DFT results

amorphous Hf18.18Si18.18N18.18O45.45, point defect Cl_i, mean of the individual site values, EF at the valence band top, Δμ = 0 relative to the Cl2 molecule
functional: hybrid DFT (HSE06)
remark: this method failed its lab check in oxides; a learned potential made the glass
formation energy (charge +1): -0.61 eV
formation energy (charge 0): 0.82 eV
formation energy (charge -1): 2.03 eV

amorphous Ga2O3, In on Ga's site, mean over sites, Fermi level at the valence band's top, against tetragonal In and α-Ga
functional: DFT (r2SCAN)
remark: the same calculation in HSE06 failed its lab check; a learned potential made the glass
formation energy (charge +1): 1.04 eV
formation energy (charge 0): 1.01 eV
formation energy (charge -2): 7.55 eV

amorphous Sn33.33O66.67, point defect Mg_i, site average, EF = 0 at the VBM, chemical potential of Mg set to hcp bulk
functional: DFT (r2SCAN)
remark: the same calculation in HSE06 failed its lab check; a learned potential made the glass
formation energy (charge +2): -6.36 eV

amorphous Ti33.33O66.67, point defect Na_i, average over sites, Fermi level at the valence band maximum, chemical potential of Na set to bcc metal
functional: DFT (r2SCAN)
remark: the same calculation in HSE06 failed its lab check; a learned potential made the glass
formation energy (charge +1): -4.25 eV
formation energy (charge 0): -1.41 eV

hexagonal lanthanum(III) oxide, neutral point defect V_O (on the site with bonds of La 2.73, La 2.73, La 2.73, La 2.73, La 2.73, La 2.73 Å), neutral
functional: CCSD(T) embedded in RPA+
remark: this method missed its lab check
formation energy (against half a free O2 molecule): 6.87 eV

amorphous Hf33.33O66.67, point defect H_O, avg. over sites, EF = 0 at the VBM, H2 and O2 molecule references
functional: hybrid DFT (HSE06)
remark: this method failed its lab check; a learned potential made the glass
formation energy (charge +1): 0.80 eV
formation energy (charge 0): 5.63 eV

amorphous Sr20Ti20O60, point defect Cl_O, avg. over sites, EF = 0 at the VBM, Cl2 and O2 molecule references
functional: hybrid DFT (HSE06)
remark: this method failed its lab check; a learned potential made the glass; the carrier often lies away from the defect
formation energy (charge -1): 6.62 eV

amorphous Zr33.33O66.67, point defect Li_Zr, site-averaged, EF at the VBM, relative to bcc Li and ω-Zr
functional: DFT (r2SCAN)
remark: the same calculation in HSE06 failed its lab check; a learned potential made the glass
formation energy (charge -1): 9.93 eV
formation energy (charge -2): 11.06 eV
formation energy (charge -3): 11.60 eV

amorphous Zr16.67Si16.67O66.67, point defect Sb_Si, site-mean value, εF = 0 at VBM, reference phases: antimony (rhombohedral) and elemental silicon
functional: DFT (r2SCAN)
remark: the same calculation in HSE06 failed its lab check; a learned potential made the glass
formation energy (charge +1): 3.81 eV
formation energy (charge 0): 6.08 eV
formation energy (charge -1): 7.49 eV

a-In0.1429Ga0.1429Zn0.1429O0.5714, aluminum interstitial (Al_i), E_F = E_VBM, μ_Al = E(fcc Al) per atom, average over sites
functional: DFT (r2SCAN)
remark: the same calculation in HSE06 failed its lab check; a learned potential made the glass; only 1 of 6 sites gave a value
formation energy (charge +2): -5.11 eV
formation energy (charge +1): -3.92 eV

amorphous Al2SiO5, Nb on Al's site, mean over sites, Fermi level at the valence band's top, against bcc Nb and fcc Al
functional: DFT (r2SCAN)
remark: the same calculation in HSE06 failed its lab check; a learned potential made the glass
formation energy (charge +2): -1.19 eV
formation energy (charge +1): 0.38 eV
formation energy (charge 0): 3.23 eV
formation energy (charge -1): 6.87 eV

rock-salt calcia, neutral point defect V_O, neutral
functional: hybrid DFT (HSE06)
remark: this method missed its lab check
formation energy (against half a free O2 molecule): 6.87 eV